1. Na2Pb2O3 (C2/m): r²SCAN+rVV10 in-plane electron mass 0.67 mₑ, density-of-states mass of conduction electrons 1.3 mₑ, conduction-band effective DOS at 300 K 3.9e+19 cm^-3, energy offset of the second conduction band from the first 1.38 eV, effective hole mass 1.5 mₑ, hole mass m_h along the layers 4.5 mₑ
2. PtS4F (P-1): r²SCAN+rVV10 in-plane electron mass 0.96 mₑ, density-of-states mass of conduction electrons 1.9 mₑ, conduction-band effective DOS at 300 K 6.4e+19 cm^-3, energy offset of the second conduction band from the first 0.10 eV, effective hole mass 1.2 mₑ, hole mass m_h along the layers 1.0 mₑ